Simulation summary

Ti4ZnInN2 [No. 187], [1-100] axis strained uniaxially by -3%
functional: DFT-r2SCAN
DOS within ~0.2 eV of E_F: 0.458 states/eV per atom
strain energy: 10.22 meV atom⁻¹
axial stress under uniaxial loading (tensile positive): -8.356 GPa

TaTi [No. 129], -1.5% (100) biaxial strain
functional: DFT-PBEsol
DOS within ~0.2 eV of E_F: 1.802 states/eV per atom
mean carrier speed at the Fermi energy: 3.357 10⁵ m/s
strain energy: 4.864 meV atom⁻¹
mean in-plane stress σ_∥ (positive = tensile): -2.555 GPa